Simulation summary

When Ba5Er2Al2ZrO13 (P63/mmc) is calculated with r²SCAN, the heat of formation is -3.4 eV per atom. When Rb₂Mg₇Mo₁₂O₃₂ (rubidium magnesium molybdenum oxide) (R-3m, #166) is calculated with a learned potential, on slabs that it relaxed and DFT didn't, the weighted surface energy ⟨γ⟩ from the Wulff construction (slabs optimised with an ML potential, not with DFT) is 0.78 J/m², the fractional contribution of the dominant facet family to the Wulff surface area, using MLFF-relaxed rather than DFT-relaxed slabs is 64 %, the flatness of the equilibrium crystal shape from slabs relaxed with a machine-learning potential rather than DFT is 3.38, the elongation of the Wulff construction from slabs optimized with a machine learning interatomic potential but not with DFT is 1 and the sphericity Ψ of the Wulff construction from slabs optimized with a machine-learned interatomic potential and not with DFT is 0.71. When Ge₂Mg₂O₆ (C2, #5) is calculated with r²SCAN, the mass density is 3.67 g/cm^3, the formation energy with respect to competing phases is 579 meV/atom and the cohesive energy per atom is 4.59 eV per atom. When Ge2Mg2O6 (ilmenite, R-3) is measured, the density is 4.97 g/cm³. We ran r²SCAN on Fe6RhPt5 (Immm) and found that its Fe–Rh nearest-neighbor distance is 2.65 Å and its Fe–Pt nearest-neighbor distance is 2.66 Å. We ran HSE on a Vac_{Te} center in Cd₃SeTe₂ (Cc, #9) (site at 0.38 0.25 0.64, multiplicity 4, Wyckoff letter a) (remark: further charges may be stable) and found that its (2+/0) thermodynamic transition level above the valence band edge is 1.03 eV and its (2+/0) thermodynamic transition level below the conduction band edge is 0.44 eV. We ran r²SCAN on Ba₂Ta₅Nb₁₀O₃₂ (barium tantalum niobium oxide) (P1, #1) and found that its bulk elastic modulus is 140 GPa. We ran r²SCAN on Na2ThTeO6 (R-3) and found that its n-type DOS effective mass is 1.9 m_0, its 300 K effective density of conduction-band states NC is 6.5e+19 per cm³, its energy separation between the two lowest conduction bands is 1.58 eV, its effective mass of holes is 1.8 m_0, its density-of-states mass md* for holes is 4.4 m_0 and its 300 K effective density of valence-band states NV is 2.3e+20 per cm³. We ran r²SCAN on Mg₂RhPd intermetallic (P4/mmm, #123) and found that its interband contribution to ε2 at 0.5 eV is 24, its interband contribution to ε2 at 0.75 eV is 21, its interband contribution to ε2 at 1 eV is 23, its interband contribution to ε2 at 1.25 eV is 27, its interband contribution to ε2 at 1.5 eV is 27 and its interband contribution to ε2 at 2 eV is 18. When SrAgAl intermetallic (P2₁/c, #14) is calculated with r²SCAN, the elastic stiffness constant C44 is 21.5 GPa, the elastic stiffness constant C55 is 24.0 GPa, the elastic stiffness constant C66 is 19.3 GPa, the elastic stiffness constant C15 is -3.8 GPa, the elastic stiffness constant C25 is 3.2 GPa and the elastic stiffness constant C35 is -5.9 GPa. When Ba₅InTe₆ (barium indium telluride) (C2/m, #12) is calculated with r²SCAN+rVV10 shifted to the HSE06 gap, the n (λ = 589 nm, E at 48° to a) is 2.70, the refractive index at 589 nm in a direction 16° from the b axis is 2.71 and the refractive index at 27° from [001] at a wavelength of 589 nm is 2.79. We ran r²SCAN+rVV10 on Ag₂InSiTe₄ (Fmm2, #42) and found that its bulk elastic modulus is 40 GPa. We ran PET-MAD-S 1.6 (machine-learned potential) on MgSn₂CdTe₄ (magnesium tin cadmium telluride) (P2/m, #10) and found that its volume per atom is 30 Å³ per atom. When ScB4 (P4/mbm) is calculated with r²SCAN, the bulk elastic modulus is 183 GPa. When MnFeO₄ (manganese iron oxide) (P2/c, #13) is calculated with r²SCAN+U, the average QTAIM charge of Mn is 2.04 e, the average QTAIM charge of Fe is 2.02 e and the average QTAIM charge of O is -1.01 e. When a Vac_{S} center in Rb₂Ag₄S₃ (rubidium silver sulfide) (C2/m, #12) (Wyckoff position 4i (0.03, 0, 0.77)) is calculated with DD-RSH-CAM (remark: further charges may be stable), the (2+/+) thermodynamic transition level above the valence band edge is 0.75 eV, the (2+/+) thermodynamic transition level below the conduction band edge is 0.64 eV, the (+/0) thermodynamic transition level above the valence band edge is 0.78 eV and the (+/0) thermodynamic transition level below the conduction band edge is 0.62 eV. When F₅O₇V₄ (P1, #1) is calculated with r²SCAN+U, the V–O nearest-neighbor distance is 1.60 Å and the V–F nearest-neighbor distance is 1.83 Å. We ran GGA-PBEsol on PbAl₂ZrO₆ (lead aluminum zirconium oxide) (P-3m1, #164) and found that its volume per atom is 12 Å³ per atom. When DyAgSn intermetallic (P6₃mc, #186) is calculated with r²SCAN, the volume per atom is 24 Å³ per atom. We ran r²SCAN on Ce2ZrS5 (Pnma) and found that its 300 K effective density of valence-band states NV is 2.4e+20 per cm³, its separation of the two highest valence bands in the VBM spin channel is 0.00 eV and its E_VBM − E_VBM(opposite spin) is 0.88 eV. When AuIrS₂ (gold iridium sulfide) (R-3m, #166) (-1% uniaxial deformation along [0001]) is calculated with r²SCAN, the volume per atom is 19 Å³ per atom. We ran r²SCAN on Gd3BiO7 (Cmcm) and found that its Gd rms displacement from equilibrium along a, ⟨u_a²⟩^(1/2), at 298 K is 0.076 Å, its rms displacement of Gd along the b axis at 298 K is 0.069 Å, its rms displacement of Gd along c at 298 K is 0.069 Å, its Bi rms displacement from equilibrium along a, ⟨u_a²⟩^(1/2), at 298 K is 0.057 Å, its rms displacement of Bi along the b axis at 298 K is 0.054 Å and its rms displacement of Bi along c at 298 K is 0.053 Å. When KTlO₂ (potassium thallium oxide) (R-3m, #166) is calculated with r²SCAN, the specific isochoric heat capacity cv at T = 298 K is 0.321 kJ/(kg K). When K₂RhPu₃O₁₂ (potassium rhodium plutonium oxide) (P1, #1) is calculated with r²SCAN+U, the heat of formation is -2.2 eV per atom. When Ni₅Al intermetallic (Cmmm, #65) (-4.5% uniaxial deformation along [001]) is calculated with HSE, the computed VBM–CBM gap is 0.0 eV. We ran r²SCAN on a (01-11) slab of CDy₂N₂O₂ (P-3m1, #164) (top layer O, then N) (remark: 4f levels left out) and found that its occupied surface-state energy referenced to the valence band top is 0.27 eV and its average surface stress (fxx + fyy)/2 (positive in tension) is 1.4 N/m. When CaAl₂Si₂ (calcium aluminum silicide) (P-3m1, #164) is calculated with r²SCAN, the √⟨u²⟩ per Cartesian component for Ca at 0 K is 0.053 Å, the √⟨u²⟩ per Cartesian component for Al at 0 K is 0.054 Å and the √⟨u²⟩ per Cartesian component for Si at 0 K is 0.051 Å. When MnSc₂Se₄ (manganese scandium selenide) (C2/m, #12) (temperature: 600 K) is calculated with r²SCAN, the 50% thermal conductivity accumulation frequency at 100 nm grain size is 64 1/cm and the 90% thermal conductivity accumulation frequency at 100 nm grain size is 203 1/cm. We ran r²SCAN on IK₂O₆Rb₃ (C2/m, #12) and found that its modulus of rigidity is 18.8 GPa, its E is 48.7 GPa, its Poisson's ratio σ is 0.30, its mass density is 4.20 g/cm^3, its B is 40.1 GPa and its A^U is 2.6. We ran HSE06+D3(BJ) on Al3B5N5P3 (Cm) and found that its computed Eg (direct) is 2.892 eV and its directionally averaged hole effective mass (harmonic mean) is 0.468 m_0. When MoPt₁₂Ga₃ intermetallic (P4/mmm, #123) is calculated with r²SCAN, the Mo spin moment magnitude (with SOC) is 0.52 μ_B and the total spin magnetization with SOC is 0.56 μB per formula unit. When electrons in the conduction band of BaGaO₅Sb (C2/c, #15) is calculated with HSE06 + SOC, the thermoelectric power at 600 K and a carrier density of 1e+18 cm⁻³ is -444 μV/K, the thermoelectric power at 600 K and a carrier density of 1e+19 cm⁻³ is -251 μV/K and the thermoelectric power at 600 K and a carrier density of 1e+20 cm⁻³ is -92 μV/K. When a (110) slab of Pb₃ZrTi₂O₉ (lead zirconium titanium oxide) (Pmm2, #25) is calculated with r²SCAN, the surface energy γ is 0.9 J/m².